Simulation summary

r2SCAN run on HgBe3S2Se2 in Pmm2, orthorhombic finished: conventional cell volume (Z = 1) = 146.4 Å³, volume per atom = 18.29 Å³
r2SCAN run on langbeinite Tl2Cd2(SO4)3 finished: conventional cell volume = 1128 Å³, number of formula units Z = 4
PBE run on K4As3 in Cmcm, orthorhombic finished: unit cell volume (Z = 4) = 954.1 Å³
PET-OMAD-S (machine-learned potential) run on ordered InAs0.5P0.5 in P-4m2, tetragonal finished: volume of the conventional unit cell = 107.1 Å³, number of atoms in the cell = 4
optB86b-vdW run on ordered W0.5Mo0.5Te2 in P-6m2, hexagonal finished: unit cell volume = 153.6 Å³, number of atoms in the cell = 6
PBE run on Sr2AgGaO4 in P4/mmm, tetragonal finished: unit-cell volume = 125.7 Å³, number of formula units Z = 1
r2SCAN+rVV10 run on PbPo in Fm-3m finished: unit cell volume = 289.8 Å³, number of formula units Z = 4, volume per atom = 36.22 Å³
r2SCAN run on Na2SrHgSb2 in Pmc2_1, orthorhombic finished: volume of the unit cell (Z = 2) = 354.0 Å³
r2SCAN run on Sr4Te3 in R-3m finished: unit cell volume (hexagonal axes, 21 atoms) = 870.9 Å³, volume per atom = 41.47 Å³
r2SCAN+rVV10 run on LiNi2FeO4 in I4/mmm, tetragonal finished: conventional cell volume (Z = 2) = 140.0 Å³, volume per atom = 8.750 Å³
optB86b-vdW run on Ta2MoSeS5 in Cm finished: cell volume V (Z = 2) = 344.9 Å³
SevenNet-0 (machine-learned potential) run on Ca4N2Se in Cmcm, orthorhombic finished: conventional cell volume (Z = 4) = 563.6 Å³, volume per atom = 20.13 Å³
PET-OMAD-S (machine-learned potential) run on Cu6SnGe in Pmm2, orthorhombic finished: unit cell volume = 104.1 Å³, number of formula units Z = 1
LDA run on Pt2Pb5 in R-3m, rhombohedral finished: volume of the conventional unit cell (hexagonal axes) = 540.6 Å³, number of formula units Z = 3
PBEsol run on C15 HfCo2 in Fd-3m, cubic finished: cell volume = 310.1 Å³, number of atoms in the cell = 24
r2SCAN run on Ho2AlSi2 in Immm, orthorhombic finished: cell volume V = 198.9 Å³, number of atoms in the cell = 10
r2SCAN run on Y2Hf5Ir3 in Cmc2_1, orthorhombic finished: unit cell volume = 859.2 Å³, number of formula units Z = 4
r2SCANh run on Sr2BiScO6 in P2_1/c, monoclinic finished: unit cell volume = 273.6 Å³, number of formula units Z = 2
rev-vdW-DF2 run on AlB4N3Sb2 in Cm finished: unit cell volume = 293.9 Å³, number of atoms in the cell = 20
r2SCAN run on MnNi15 in Pm-3m, cubic finished: unit-cell volume = 172.6 Å³, number of atoms in the cell = 16
r2SCAN run on SrGdSiN3 in Cmce, orthorhombic finished: conventional cell volume (Z = 8) = 669.6 Å³, volume per atom = 13.95 Å³
PBEsol run on CsBiMo2O8 in P-3m1, trigonal finished: volume of the conventional unit cell (Z = 1) = 261.4 Å³
r2SCAN run on Zr3SiN in Cmcm, orthorhombic finished: unit cell volume = 332.2 Å³, number of atoms in the cell = 20
r2SCAN+U run on CaV2O6 in C2/m finished: unit cell volume = 255.2 Å³, number of atoms in the cell = 18, volume per atom = 14.18 Å³
MACE-MPA-0 (machine-learned potential) run on Tc in Fm-3m, cubic finished: conventional cell volume (4 atoms) = 58.76 Å³, volume per atom = 14.69 Å³
PBEsol run on Hf2SiGeO8 in I-4m2 finished: cell volume = 266.4 Å³, number of formula units Z = 2
HSE06+D3 run on CdGa2S4 in I-4, tetragonal finished: conventional cell volume (Z = 2) = 305.6 Å³
r2SCAN+rVV10 run on Rb2PtCl4F2 in I4/mmm finished: unit-cell volume = 431.8 Å³, number of formula units Z = 2
r2SCAN run on SrCO3 in Ama2 finished: unit cell volume (Z = 4) = 280.5 Å³
LDA run on CdAlGaS4 in I-4, tetragonal finished: cell volume V = 297.5 Å³, number of formula units Z = 2
PBE run on Sr in Fm-3m finished: cell volume (4 atoms) = 218.6 Å³
r2SCAN+D3(BJ) run on Sc4ZrCd5 in P4/mmm finished: unit cell volume = 213.1 Å³, number of formula units Z = 1